DFT results

| formula | symmetry | theory | result |
|---|---|---|---|
| (H₃O)KSO₄ | P2₁/c, no. 14 | r2SCAN+rVV10 | unit cell volume 430.4 Å³; number of atoms in the cell 40 |
| m-lithium zirconate | - | r2SCAN meta-GGA | unit-cell volume (Z = 4) 242.6 Å³ |
| Be₂Si₂AsP₃ | C2, no. 5 | r2SCANh | volume of the unit cell 274.2 Å³; number of formula units Z 2; volume per atom 17.14 Å³ |
| Zn2SSe | Cm | Stillinger-Weber (force field) | unit cell volume (24 atoms) 513.8 Å³ |
| BePdF₄ | I4̄, no. 82 | r2SCAN meta-GGA | cell volume V 146.2 Å³; number of atoms in the cell 12 |
| CeAl₂Si₂ | P3̄m1, no. 164 | r2SCAN meta-GGA | unit cell volume 106.1 Å³; number of formula units Z 1 |
| Na₁₂Li₃CuMg₄Mo₁₂O₄₈ | R3̄, no. 148 | r2SCAN meta-GGA | conventional cell volume (hexagonal axes, Z = 3) 3096 Å³ |
| La7B | P21/m | r2SCAN meta-GGA | unit-cell volume (Z = 8) 2195 Å³; volume per atom 34.30 Å³ |